Calculated properties

At the r2SCAN+D3(BJ) level, C₃H₆S [P2₁/c, monoclinic] shows a mean first-shell distance at the S site of 1.623 Å.